DFT results

crystal & symmetry & functional & remark & result \\
\hline
SrLaCo$_{2}$O$_{5}$ & No. 123 & PBEsol & another spin order may be lower & magnetic moment 3.39 μB per formula unit \\
NiGaSn2O6 & R3 & r2SCAN & another spin order may be lower & magnetic moment 1.67 μB per formula unit \\
MnHI & No. 194 & PBE & another spin order may be lower & total magnetization 4.97 μB per formula unit \\
TlFeI$_{3}$ & No. 62 & r²SCAN+U+rVV10 & - & total magnetic moment per formula unit 0.00 μB \\